With r²SCAN, we obtain for hexagonal Sc6PdTe2 (P-62m) an elastic stiffness C11 of 120 GPa, an elastic stiffness C12 of 73.6 GPa, an elastic stiffness C13 of 49.6 GPa, an elastic stiffness C33 of 118 GPa and an elastic stiffness C44 of 53.9 GPa. With r²SCAN, we obtain for hexagonal DyNiP(10-10) (P63/mmc) (terminated by 0.5 Dy (out of 2 Dy) over Ni (out of NiP), P (out of NiP), 1.5 Dy (out of 2 Dy) and NiP) a mean in-plane tensile surface stress of -0.6 N/m.